rhombohedral HfO₆Pb₂Zr (R-3)
functional: TASK
strong-absorption edge at α = 10 × 10⁴ cm⁻¹: 4.615 eV
reflectivity at 589 nm: 15.05 %
refractive index n (λ = 589 nm): 2.268
k (589 nm): 0.000
refractive index n (λ = 193 nm): 2.890
k (193 nm): 1.430